TASK predicts that Rb2ScGaF6 (Fm-3m) has a calculated direct–fundamental bandgap difference (TASK) of 0.00 eV.
TASK gives RbLiCl2 (P3121) a calculated direct–fundamental bandgap difference (TASK) of 0.04 eV.
TASK predicts that Sr2BeTeO6 (Fm-3m) has a calculated direct–fundamental bandgap difference (TASK) of 0.00 eV.